Within BEEF-vdW, Ag1 Ga5 Ta2 (P4/mmm, no. 123) is found to have a volume of the unit cell (Z = 1) of 134.7 Å³ and a volume per atom of 16.84 Å³.
Al1 Ga1 In1 N3 (Cc, no. 9) was studied in PBEsol, where its cell volume (Z = 4) equals 294.2 Å³.
ScCuZnAl (F-43m) was studied in r2SCAN, where its conventional cell volume (Z = 4) equals 243.9 Å³ and its volume per atom equals 15.24 Å³.
Within r2SCAN, Ir2 Pt3 Rh1 Ti2 (Fmmm, no. 69) is found to have a volume of the conventional unit cell of 465.1 Å³ and a number of formula units Z of 4.
Within PET-OMAD-S (machine-learned potential), MgHf4In5 (P4/mmm) is found to have a volume of the unit cell of 210.5 Å³ and a number of formula units Z of 1.
Within MACE-MPA-0 (machine-learned potential), S6 Sn1 Sr1 Ti2 (P4/mmm, no. 123) is found to have a unit cell volume (10 atoms) of 214.7 Å³.
Within HSE06, H1 O1 Sc1 (Pnma, no. 62) is found to have a unit cell volume of 118.9 Å³ and a number of formula units Z of 4.
Within r2SCAN+rVV10, H4 Na1 O8 Si2 Y1 (P1, no. 1) is found to have a unit cell volume (16 atoms) of 149.3 Å³.
Nb1 Se8 W3 (Pmm2, no. 25) was studied in PBE+D3(BJ), where its unit cell volume (Z = 1) equals 241.2 Å³.
As1 W1 (P63/mmc, no. 194) was studied in PBEsol, where its cell volume equals 124.6 Å³, its number of atoms in the cell equals 8 and its volume per atom equals 15.58 Å³.
SbSI (antimony sulphoiodide) (R3, no. 146) was studied in r2SCAN, where its cell volume (hexagonal axes, 36 atoms) equals 1409 Å³.
Within PBE, Cs1 Cu1 S6 (P-1, no. 2) is found to have a conventional cell volume (32 atoms) of 933.8 Å³.
Within PET-OMat-S (machine-learned potential), Au5 Co1 In4 (Cm, no. 8) is found to have a unit-cell volume (Z = 2) of 416.0 Å³ and a volume per atom of 20.80 Å³.
Co3 Fe1 Ni2 (P3m1, no. 156) was studied in MACE-MPA-0 (machine-learned potential), where its unit-cell volume (Z = 1) equals 66.94 Å³.
Within r2SCAN, Ag1 B2 Ba2 S6 (C2/m, no. 12) is found to have a conventional cell volume of 513.6 Å³ and a number of formula units Z of 2.
Within CHGNet 0.3.0 (machine-learned potential), Al1 Ga2 N3 (Immm, no. 71) is found to have a unit cell volume of 113.1 Å³ and a number of formula units Z of 2.
F2 O2 Sr2 (C2/m, no. 12) was studied in r2SCAN, where its unit cell volume equals 186.0 Å³ and its number of atoms in the cell equals 12.
F3 Mg3 N1 (Pm-3m, no. 221) was studied in PET-MAD-S 1.6 (machine-learned potential), where its unit cell volume equals 74.49 Å³ and its number of atoms in the cell equals 7.
Ga3PAs2 (P3m1) was studied in MACE-MPA-0+D3(BJ) (machine-learned potential), where its unit-cell volume (6 atoms) equals 131.7 Å³.
As3 Ga1 In2 (Imm2, no. 44) was studied in LDA, where its volume of the unit cell equals 308.8 Å³ and its number of atoms in the cell equals 12.
Be2 Ca1 Ge2 (P4/nmm, no. 129) was studied in MACE-MPA-0 (machine-learned potential), where its conventional cell volume (10 atoms) equals 161.1 Å³.
CaMgIn2 (Fm-3m) was studied in PBEsol, where its cell volume V equals 392.3 Å³ and its number of formula units Z equals 4.
SrSi6 (Cmcm) was studied in PW91, where its unit cell volume (Z = 4) equals 551.0 Å³.
Al1 As1 In1 Sb1 (Pmm2, no. 25) was studied in PBE, where its unit-cell volume equals 119.5 Å³ and its number of atoms in the cell equals 4.